Formula; Space group; Functional; Remark; Magnetic moment [μB/formula unit]
K2CeThSe4; P2/m; r²SCAN+rVV10; -; 0.00
Ta2PtS6; Cc; r²SCAN+rVV10; -; 0.00
Na3HoCl6; R3; r²SCAN; 4f moments left out; 0.00
NaCaPdH4; I4mm; r²SCAN; -; 0.00
GdAg7CdSn3Te4Se8; P1; r²SCAN; the magnetic order is undecided; 7.00
RhCo5Ni2; Pmmn; r²SCAN; -; 11.39
BaPb4Sb2Te3; R-3m; optB86b-vdW; -; 0.00
Cu16MnGa15Se24S8; P1; r²SCAN; -; 4.11
LaAl3Te6; C2/c; r²SCAN+rVV10; -; 0.00
Ir2TeI4; P-1; r²SCAN+D3; -; 0.00
Tl2PtS2; Cmc21; r²SCAN+rVV10; -; 0.00
Tl6TeO12; R-3; r²SCAN; -; 0.00